formula  space group  system  method  result
Fe2TiO4 (iron orthotitanate)  Imma, #74  -  DFT (LDA)  G_iso 43.5 GPa; aggregate Young's modulus 121 GPa; isotropic transverse contraction ratio 0.384
niobium(100) deposited on triclinic HZO(110) [baddeleyite (110)], lattice match 4  -  -  r²SCAN+rVV10  minimum interfacial distance 2.14 angstrom; dipole potential step across the interface 1.06 eV
Mg2Ag3Sn2  Immm, #71  -  DFT (r2SCAN)  n(Ag 4d) per atom summed over filled states 9.8; barycentre of the filled part of the Ag 4d band referenced to the Fermi energy -5.44 eV; n(Sn 5s) per atom summed over filled states 1.7; barycentre of the filled part of the Sn 5s band referenced to the Fermi energy -7.38 eV; n(Sn 5p) per atom summed over filled states 3.4; barycentre of the filled part of the Sn 5p band referenced to the Fermi energy -2.95 eV
WP2 (tungsten diphosphide)  Cmc21, #36  valence-band holes  HSE06 + spin-orbit coupling  largest ratio of power factor to scattering time at 300 K 0.078 ×10¹⁰ W/(m K² s); largest ratio of power factor to scattering time at 600 K 0.38 ×10¹⁰ W/(m K² s); largest ratio of power factor to scattering time at 900 K 1.1 ×10¹⁰ W/(m K² s)